{"formula": "CuPdO2", "sg": "Pmmm", "xc": "HSE06", "maximum magnetic moment on an individual atom [μB]": 0.68, "magnetic polarization J [T]": 0.00, "energy by which FM order is favored over the best competing order [meV per magnetic atom]": -22}
{"formula": "Ni7Zn3", "sg": "Cmmm", "xc": "r²SCAN", "remark": "the magnetic order is undecided", "maximum magnetic moment on an individual atom [μB]": 0.56, "magnetic polarization J [T]": 0.27, "Fermi-level spin polarization magnitude [%]": 52, "energy by which FM order is favored over the best competing order [meV per magnetic atom]": 3}
{"formula": "Ca5Ru19P12", "sg": "P-62m", "xc": "r²SCAN", "remark": "the magnetic order is undecided", "maximum magnetic moment on an individual atom [μB]": 0.25, "magnetic polarization J [T]": 0.01, "Fermi-level spin polarization magnitude [%]": 4, "energy by which FM order is favored over the best competing order [meV per magnetic atom]": -1}
{"formula": "Co2ClF3", "sg": "P2/m", "xc": "r²SCAN+U+rVV10", "remark": "the magnetic order is undecided", "maximum magnetic moment on an individual atom [μB]": 2.65, "magnetic polarization J [T]": 0.00, "energy by which FM order is favored over the best competing order [meV per magnetic atom]": -6}